DFT results

- cubic V2MnFe in Fm-3m: r2SCAN volume of the unit cell (Z = 4) 211.8 Å³, volume per atom 13.24 Å³
- Heusler TiRu2Al in Fm-3m: r2SCAN volume of the unit cell (16 atoms) 221.7 Å³, volume per atom 13.86 Å³
- CaLuS2 in P4/mmm: LAK volume of the unit cell (4 atoms) 84.75 Å³
- tetragonal Cu3GeSe4 in I-42m: r2SCAN volume of the unit cell 337.1 Å³, number of formula units Z 2
- trigonal Pt2Se3Te in P3m1: rVV10 volume of the unit cell 137.2 Å³, number of formula units Z 1, volume per atom 22.87 Å³
- monoclinic SrYAgS3 in C2/m: r2SCAN volume of the unit cell (Z = 4) 559.4 Å³
- hexagonal Pd2InTe in P-6m2: r2SCAN+D3(BJ)-ATM+SOC volume of the unit cell (4 atoms) 81.82 Å³
- CuAgGa2Se4 in I-4: LDA volume of the unit cell (16 atoms) 353.8 Å³, volume per atom 22.12 Å³
- TaIrTiAl in F-43m: vdW-DF-C09 (remark: not the ground state) volume of the unit cell (Z = 4) 248.3 Å³
- TiPtAuCu in I-4m2: PBEsol volume of the unit cell 116.0 Å³, number of atoms in the cell 8, volume per atom 14.50 Å³
- MoPd12 in Im-3: MEAM (force field) volume of the unit cell (Z = 2) 401.1 Å³
- Ni12ZnGa3 in P4/mmm: r2SCAN volume of the unit cell 177.1 Å³, number of formula units Z 1, volume per atom 11.07 Å³